crystal, symmetry, functional, result
FeNiSn, F-43m, PBEsol, unit-cell volume 191.1 Å³; number of formula units Z 4
tetragonal TiZrSr2O6, P4/mmm, MACE-MPA-0 (machine-learned potential), volume of the unit cell 134.9 Å³; number of formula units Z 1; volume per atom 13.49 Å³
tetragonal ZnPtHf2, P4mm, revPBE, unit cell volume (Z = 1) 74.28 Å³; volume per atom 18.57 Å³
orthorhombic Au2MoW2Si5, Pmmn, r2SCAN, unit cell volume 1154 Å³; number of formula units Z 8